| compound | symmetry | method | result |
|---|---|---|---|
| BaCu2Se2 | I4/mmm | DFT-r2SCAN | averaged Ba self-IFC 51 N/m; averaged Cu self-IFC 35 N/m; averaged Se self-IFC 95 N/m |
| CrAsTe | P2_13 | DFT-r2SCAN | averaged Cr self-IFC 149 N/m; averaged As self-IFC 133 N/m; averaged Te self-IFC 137 N/m |
| La2CuAlS5 | Cmc2_1 | DFT-r2SCAN | averaged La self-IFC 121 N/m; averaged Cu self-IFC 87 N/m; averaged Al self-IFC 143 N/m; averaged S self-IFC 117 N/m |
| IrGeP | Pmn2_1 | DFT-r2SCAN | averaged Ir self-IFC 306 N/m; averaged Ge self-IFC 194 N/m; averaged P self-IFC 248 N/m |
| calciborite (CaB2O4) | Pccn | DFT-r2SCAN | averaged Ca self-IFC 149 N/m; averaged B self-IFC 587 N/m; averaged O self-IFC 394 N/m |
| Ba2CuO2Se | P4/mmm | DFT-r2SCAN | averaged Ba self-IFC 94 N/m; averaged Cu self-IFC 152 N/m; averaged O self-IFC 99 N/m; averaged Se self-IFC 61 N/m |
| Fe3Ni4 | Immm | DFT-r2SCAN | averaged Fe self-IFC 156 N/m; averaged Ni self-IFC 147 N/m |
| WMoTe4 | P-6m2 | r2SCAN+rVV10 | averaged W self-IFC 284 N/m; averaged Mo self-IFC 271 N/m; averaged Te self-IFC 169 N/m |
| Sr3Ge2B6O16 | P-1 | DFT-r2SCAN | averaged Sr self-IFC 107 N/m; averaged Ge self-IFC 627 N/m; averaged B self-IFC 534 N/m; averaged O self-IFC 357 N/m |
| Ag2In2Se3S | C2 | r2SCAN+rVV10 | averaged Ag self-IFC 50 N/m; averaged In self-IFC 143 N/m; averaged Se self-IFC 120 N/m; averaged S self-IFC 131 N/m |
| orthorhombic KSCN | - | DFT-r2SCAN | averaged K self-IFC 27 N/m; averaged C self-IFC 744 N/m; averaged N self-IFC 561 N/m; averaged S self-IFC 219 N/m |
| RbAs | P2_12_12_1 | r2SCAN+rVV10 | averaged Rb self-IFC 30 N/m; averaged As self-IFC 92 N/m |
| Ho6MnTe2 | P-62m | r2SCAN+rVV10 | averaged Ho self-IFC 88 N/m; averaged Mn self-IFC 87 N/m; averaged Te self-IFC 86 N/m |
| NaUO3 | Pnma | r2SCAN+U | averaged Na self-IFC 41 N/m; averaged U self-IFC 471 N/m; averaged O self-IFC 136 N/m |
| TlNdSe2 | R-3m | r2SCAN+rVV10 | averaged Tl self-IFC 25 N/m; averaged Nd self-IFC 111 N/m; averaged Se self-IFC 76 N/m |
| PbSnTe2 | R-3m | r2SCAN+rVV10 | averaged Pb self-IFC 41 N/m; averaged Sn self-IFC 40 N/m; averaged Te self-IFC 56 N/m |